At the MACE-MPA-0 (machine-learned potential) level, NbTi2SiC4 [P3m1] shows a cell volume (Z = 1) of 102.9 Å³ and a volume per atom of 12.86 Å³.

According to PET-MAD-S 1.6+D3(BJ) (machine-learned potential), ordered SrTe0.25Se0.75 [P4/mmm] has a cell volume (8 atoms) of 255.2 Å³.

At the r2SCAN meta-GGA level, Mn2Fe3B2 [I41/amd] shows a cell volume (28 atoms) of 274.1 Å³.

According to Stillinger-Weber (force field), 4H-ZnS has a cell volume of 157.9 Å³ and a number of atoms in the cell of 8.

At the DFT (PBEsol) level, Cs2Pb2BrCl5 [I4/mmm] shows a cell volume of 721.9 Å³ and a number of formula units Z of 2.

According to rev-vdW-DF2, SrCaAg2Ga2 [P-3m1] has a cell volume of 144.3 Å³, a number of formula units Z of 1 and a volume per atom of 24.05 Å³.

According to DFT (PBEsol), Sr3PbTe4 [Pm-3m] has a cell volume of 285.0 Å³, a number of atoms in the cell of 8 and a volume per atom of 35.63 Å³.

At the r2SCAN meta-GGA level, La2Rh6BC [Fm-3m] shows a cell volume (40 atoms) of 612.0 Å³.